Calculated properties

PtAu₂ (space group P3̄m1, No. 164) | r²SCAN+rVV10 | cell volume 49.23 Å³ | number of formula units Z 1